First-principles data

[r2SCAN meta-GGA] YHfRh2 (space group P4/mmm): bare intraband plasma frequency ħω_p = 5.62 eV, minimum principal-axis bare plasma energy ħω_p,min = 4.67 eV, lowest-energy plasmon = 11.94 eV, quasi-static Q_LSPR (−ε1/ε2) at 633 nm = 0.30, absorptance averaged over the solar spectrum in the opaque limit = 43 %, luminous transmittance of a 10 nm thick film = 43 %
[r2SCAN meta-GGA] Ca4ScPd5 (space group P4/mmm): bare intraband plasma frequency ħω_p = 4.45 eV, minimum principal-axis bare plasma energy ħω_p,min = 3.90 eV, lowest-energy plasmon = 9.92 eV, quasi-static Q_LSPR (−ε1/ε2) at 633 nm = 1.2, absorptance averaged over the solar spectrum in the opaque limit = 32 %, luminous transmittance of a 10 nm thick film = 49 %
[r2SCAN meta-GGA] PuNi (space group #63): bare intraband plasma frequency ħω_p = 4.00 eV, minimum principal-axis bare plasma energy ħω_p,min = 3.42 eV, quasi-static Q_LSPR (−ε1/ε2) at 633 nm = 0.04, absorptance averaged over the solar spectrum in the opaque limit = 40 %, luminous transmittance of a 10 nm thick film = 19 %, average interband dielectric loss factor ε″ over the 800–2500 nm band = 38
[r²SCAN+rVV10] La2SI2 (space group #166): bare intraband plasma frequency ħω_p = 1.55 eV, minimum principal-axis bare plasma energy ħω_p,min = 0.13 eV, lowest-energy plasmon = 1.80 eV, transparency window width above the plasmon energy = 0.00 eV, absorptance averaged over the solar spectrum in the opaque limit = 61 %, luminous transmittance of a 10 nm thick film = 65 %
[r2SCAN meta-GGA] Ca3PtAg2 (space group Cmmm): bare intraband plasma frequency ħω_p = 5.22 eV, minimum principal-axis bare plasma energy ħω_p,min = 5.08 eV, lowest-energy plasmon = 10.60 eV, quasi-static Q_LSPR (−ε1/ε2) at 633 nm = 1.1, absorptance averaged over the solar spectrum in the opaque limit = 33 %, luminous transmittance of a 10 nm thick film = 46 %
[r2SCAN meta-GGA] CaRhPdGe2 (space group I-4m2): bare intraband plasma frequency ħω_p = 4.27 eV, minimum principal-axis bare plasma energy ħω_p,min = 4.16 eV, lowest-energy plasmon = 15.05 eV, quasi-static Q_LSPR (−ε1/ε2) at 633 nm = 0.30, absorptance averaged over the solar spectrum in the opaque limit = 43 %, luminous transmittance of a 10 nm thick film = 37 %
[r2SCAN meta-GGA] CaAgAu (space group #62): bare intraband plasma frequency ħω_p = 4.39 eV, minimum principal-axis bare plasma energy ħω_p,min = 4.15 eV, lowest-energy plasmon = 8.74 eV, quasi-static Q_LSPR (−ε1/ε2) at 633 nm = 0.42, absorptance averaged over the solar spectrum in the opaque limit = 36 %, luminous transmittance of a 10 nm thick film = 31 %
[r2SCAN meta-GGA] Ca2LaZn9 (space group #166): bare intraband plasma frequency ħω_p = 4.20 eV, minimum principal-axis bare plasma energy ħω_p,min = 3.67 eV, lowest-energy plasmon = 11.76 eV, quasi-static Q_LSPR (−ε1/ε2) at 633 nm = 0.93, absorptance averaged over the solar spectrum in the opaque limit = 29 %, luminous transmittance of a 10 nm thick film = 26 %
[r2SCAN meta-GGA] Ca2Cu4SnSb3 (space group P-4m2): bare intraband plasma frequency ħω_p = 4.02 eV, minimum principal-axis bare plasma energy ħω_p,min = 1.86 eV, lowest-energy plasmon = 13.81 eV, absorptance averaged over the solar spectrum in the opaque limit = 48 %, luminous transmittance of a 10 nm thick film = 29 %, hyperbolic window width = 0.30 eV
[r2SCAN meta-GGA] Gd2VZnAs2O2 (space group #115): bare intraband plasma frequency ħω_p = 1.84 eV, lowest-energy plasmon = 15.23 eV, absorptance averaged over the solar spectrum in the opaque limit = 71 %, luminous transmittance of a 10 nm thick film = 67 %, average interband dielectric loss factor ε″ over the 800–2500 nm band = 6.6
[r2SCAN meta-GGA] Li2Sr3 (space group #136): bare intraband plasma frequency ħω_p = 2.46 eV, lowest-energy plasmon = 5.16 eV, quasi-static Q_LSPR (−ε1/ε2) at 633 nm = 3.2, absorptance averaged over the solar spectrum in the opaque limit = 19 %, luminous transmittance of a 10 nm thick film = 71 %, hyperbolic window width = 0.00 eV
[r2SCAN meta-GGA] Y3PdZn3Si2 (space group #189): bare intraband plasma frequency ħω_p = 2.83 eV, minimum principal-axis bare plasma energy ħω_p,min = 2.60 eV, lowest-energy plasmon = 14.25 eV, absorptance averaged over the solar spectrum in the opaque limit = 50 %, luminous transmittance of a 10 nm thick film = 25 %, hyperbolic window width = 0.00 eV
[r2SCAN meta-GGA] MgPd8Cu2 (space group #12): bare intraband plasma frequency ħω_p = 4.03 eV, minimum principal-axis bare plasma energy ħω_p,min = 3.33 eV, lowest-energy plasmon = 7.34 eV, quasi-static Q_LSPR (−ε1/ε2) at 633 nm = 0.56, absorptance averaged over the solar spectrum in the opaque limit = 32 %, luminous transmittance of a 10 nm thick film = 24 %
[r2SCAN meta-GGA] Ca2Pt2Ge (space group Fdd2): bare intraband plasma frequency ħω_p = 2.84 eV, minimum principal-axis bare plasma energy ħω_p,min = 1.81 eV, lowest-energy plasmon = 11.59 eV, quasi-static Q_LSPR (−ε1/ε2) at 633 nm = 0.15, absorptance averaged over the solar spectrum in the opaque limit = 45 %, luminous transmittance of a 10 nm thick film = 33 %
[r²SCAN+rVV10] La3SbI3 (space group #214): bare intraband plasma frequency ħω_p = 1.56 eV, lowest-energy plasmon = 9.80 eV, absorptance averaged over the solar spectrum in the opaque limit = 64 %, luminous transmittance of a 10 nm thick film = 74 %, average interband dielectric loss factor ε″ over the 800–2500 nm band = 17
[r2SCAN meta-GGA] HfTi2PdN (space group #123): bare intraband plasma frequency ħω_p = 3.28 eV, minimum principal-axis bare plasma energy ħω_p,min = 3.17 eV, lowest-energy plasmon = 10.86 eV, absorptance averaged over the solar spectrum in the opaque limit = 47 %, luminous transmittance of a 10 nm thick film = 25 %, hyperbolic window width = 0.00 eV